DFT results

* Y5PTe5 [C2/m, monoclinic]: r2SCAN+rVV10 energy above the convex hull 30 meV atom⁻¹, cohesive energy 5.14 eV/atom, N(EF) 0.35 per eV per atom, bare Sommerfeld coefficient 9.1 mJ/(mol K²), density 5.62 g/cm^3, energy of formation including the spin-orbit interaction -1.701 eV/atom
* Ti4Rh3Pd2 [C2/m, monoclinic]: DFT (r2SCAN) energy above the convex hull 103 meV atom⁻¹, cohesive energy 5.46 eV/atom, N(EF) 0.59 per eV per atom, bare Sommerfeld coefficient 12.51 mJ/(mol K²), density 8.75 g/cm^3
* SrCu2InS4 [I-42m, tetragonal]: DFT (r2SCAN) energy above the convex hull 80 meV atom⁻¹, cohesive energy 3.91 eV/atom, N(EF) 0.44 per eV per atom, bare Sommerfeld coefficient 8.40 mJ/(mol K²), density 4.54 g/cm^3
* Rh4PdPt3 [C2/m, monoclinic]: DFT (r2SCAN) energy above the convex hull 39 meV atom⁻¹, cohesive energy 5.35 eV/atom, N(EF) 1.66 per eV per atom, bare Sommerfeld coefficient 31.20 mJ/(mol K²), density 15.85 g/cm^3, energy of formation including the spin-orbit interaction 0.001 eV/atom
* Cs2Na2BaF7 [C2/m]: DFT (r2SCAN) energy above the convex hull 39 meV atom⁻¹, cohesive energy 3.95 eV/atom, N(EF) 0.45 per eV per atom, bare Sommerfeld coefficient 12.6 mJ/(mol K²), density 4.43 g/cm^3
* CrFe3Rh6 [P21/m]: DFT (r2SCAN) energy above the convex hull 93 meV atom⁻¹, cohesive energy 5.12 eV/atom, N(EF) 0.75 per eV per atom, bare Sommerfeld coefficient 17.7 mJ/(mol K²), density 10.33 g/cm^3
* Sr5Au4Ge [P4/mmm, tetragonal]: DFT (r2SCAN) energy above the convex hull 82 meV atom⁻¹, cohesive energy 3.37 eV/atom, N(EF) 0.59 per eV per atom, bare Sommerfeld coefficient 13.9 mJ/(mol K²), density 7.76 g/cm^3, energy of formation including the spin-orbit interaction -0.712 eV/atom
* FeIr3 [C2/m]: DFT (r2SCAN) energy above the convex hull 17 meV atom⁻¹, cohesive energy 6.61 eV/atom, N(EF) 0.65 per eV per atom, bare Sommerfeld coefficient 6.12 mJ/(mol K²), density 19.05 g/cm^3, energy of formation including the spin-orbit interaction -0.098 eV/atom [measured: FeIr3 (chengdeite, Pm-3m): density = 19.3 g/cm³ (X-ray density)]
* URhGe [Pnma]: DFT (r2SCAN) energy above the convex hull 0.0 meV atom⁻¹, cohesive energy 5.67 eV/atom, N(EF) 0.73 per eV per atom, bare Sommerfeld coefficient 5.16 mJ/(mol K²), density 12.03 g/cm^3, energy of formation including the spin-orbit interaction -0.754 eV/atom [measured: Sommerfeld coefficient = 159.9 mJ/(mol K²)]
* Pu2ZnSi3 [Fmmm, orthorhombic]: DFT (r2SCAN) energy above the convex hull 0.0 meV atom⁻¹, cohesive energy 4.24 eV/atom, N(EF) 0.76 per eV per atom, bare Sommerfeld coefficient 10.74 mJ/(mol K²), density 9.01 g/cm^3, energy of formation including the spin-orbit interaction -0.574 eV/atom
* Li3Cu4NiO8 [C2/m, monoclinic]: r2SCAN+U energy above the convex hull 55 meV atom⁻¹, N(EF) 0.28 per eV per atom, bare Sommerfeld coefficient 10.4 mJ/(mol K²), density 5.30 g/cm^3
* Y2Fe5B4 [Fmmm, orthorhombic]: DFT (r2SCAN) energy above the convex hull 55 meV atom⁻¹, cohesive energy 5.42 eV/atom, N(EF) 0.28 per eV per atom, bare Sommerfeld coefficient 7.3 mJ/(mol K²), density 6.35 g/cm^3